Computed values

Compound & Space group & Method & Result \\
\hline
ordered Mg$_{0.5}$Cd$_{0.25}$Zn$_{0.25}$Se & No. 6 & GGA-PBE & unit cell volume (8 atoms) 214.0 Å³; volume per atom 26.75 Å³ \\
ScGaO3 & Cm & LDA & conventional cell volume 217.2 Å³; number of formula units Z 4 \\
SiGe & No. 8 & GFN1-xTB (tight binding) & conventional cell volume 594.3 Å³; number of formula units Z 12 \\
Sc$_{2}$Se$_{2}$Te & No. 71 & r²SCAN & conventional cell volume (10 atoms) 270.5 Å³; volume per atom 27.05 Å³ \\